Q: What does HSE06 hybrid DFT give for ordered Ba0.5Ca0.5Te2 [No. 125]?
A: The atomic volume is 35.0 Å³/atom.

Q: What does r2SCAN meta-GGA give for Sn on Ga's site next to Sn on Ga's site in wurtzite GaN [P63mc]?
A: The charge-state transition level (+/2+) referenced to the VBM is 2.39 eV.

Task: estimate the HSE06 + SOC result for electron carriers in TlAgI2 [No. 140].
Answer: Seebeck coefficient (1e+18 cm⁻³ doping, 300 K) -401 μV K⁻¹, Seebeck coefficient (1e+19 cm⁻³ doping, 300 K) -211 μV K⁻¹ and Seebeck coefficient (1e+20 cm⁻³ doping, 300 K) -70 μV K⁻¹

Q: What does r2SCAN+rVV10 give for ordered YSb0.8As0.2 [No. 139]?
A: The L* is 68, the CIE a* is 0.00, the b* coordinate in CIELAB colour space is 1 and the metric chroma C*_ab is 1.